Calculated properties

DFT-r2SCAN predicts that the (010) surface of Ca5Ge3O11 (space group P-1) has a surface energy per unit area of 0.83 J/m².